DFT results

## AlPt2Co3 (P4/mmm)
MACE-MPA-0 (machine-learned potential) results
E_f: -0.2 eV per atom

## rubidium auride (F-43m)
HSE06+D3 results
E_f: 0.2 eV per atom

## CaV3O8 (P21/m)
r²SCAN+U results
E_f: -2.6 eV per atom

## Zr4HfN5 (I4/m)
r²SCAN results
E_f: -1.9 eV per atom

## MoW7Ba24O48 (Fm-3m)
HSE06 results
E_f: -2.6 eV per atom

## Pt2CrNb (P4/mmm)
r²SCAN results
E_f: -0.5 eV per atom

## InNa3Cs2O4 (P21/c)
r²SCAN results
E_f: -1.5 eV per atom

## SnHgLi2S2Se2 (Fmm2)
HSE06 results
E_f: -0.8 eV per atom

## KNaLaAgB2O6 (P21/c)
r²SCAN results
E_f: -2.4 eV per atom

## CaZnO2 (Pnma)
LDA results
remark: doubtful: it includes the strain energy of another functional's geometry
E_f: -2.5 eV per atom

## cubic spinel zinc gallate
LDA results
E_f: -2.1 eV per atom

## TlBaBiBr6 (P-31c)
r²SCAN+rVV10 results
E_f: -1.4 eV per atom

## SrPdAg4 (F-43m)
r²SCAN results
E_f: -0.2 eV per atom

## Bi2Sr3O4Te2 (R-3m)
HSE06+D3(BJ) results
E_f: -1.7 eV per atom

## RbTmW2O8 (C2/c)
HSE06 results
E_f: -2.6 eV per atom

## CrSc3Mg2S8 (R-3m)
r²SCAN results
E_f: -1.8 eV per atom

## VScO3 (Ibca)
r²SCAN results
E_f: -3.2 eV per atom

## TiZr2N3 (I4/mmm)
r²SCAN results
E_f: -1.9 eV per atom

## RbNa2TaSe4 (I-42m)
r²SCAN+rVV10 results
E_f: -1.2 eV per atom

## PbHg2MgTe3S (P1)
PBEsol results
E_f: -0.3 eV per atom

## YLu5O9 (P31m)
LDA results
remark: doubtful: it includes the strain energy of another functional's geometry
E_f: -3.8 eV per atom

## Sr4GeP4 (P-43n)
r²SCAN+rVV10 results
E_f: -1.2 eV per atom

## In2AuZr (P4/mmm)
r²SCAN results
E_f: -0.5 eV per atom

## Pt3HgNa4O8 (C2/m)
r²SCAN results
E_f: -1.1 eV per atom

## MnRu3La2 (R-3m)
SevenNet-l3i5 (machine-learned potential) results
E_f: -0.2 eV per atom

## Al5Ni4Co (P3m1)
PBEsol results
E_f: -0.2 eV per atom

## Al4Ag8Y (I4/mmm)
r²SCAN results
E_f: -0.2 eV per atom

## SnPdRh2 (I4/mmm)
PET-OMAD-S (machine-learned potential) results
E_f: -0.3 eV per atom

## Ti4NiZn5 (P4/mmm)
r²SCAN results
E_f: -0.2 eV per atom

## Ca2MnWN4 (Pmn21)
r²SCAN results
E_f: -1.0 eV per atom

## TaTiAlO6 (P42nm)
AM05 results
remark: doubtful: it includes the strain energy of another functional's geometry
E_f: -3.0 eV per atom

## ZrPuCuS4 (Imma)
r²SCAN results
E_f: -1.6 eV per atom